Calculated properties

Q: What does r2SCAN give for C3 Nb2 Sc4 Si3 [C2/c]?
A: The unit cell volume (48 atoms) is 740.6 Å³ and the volume per atom is 15.43 Å³.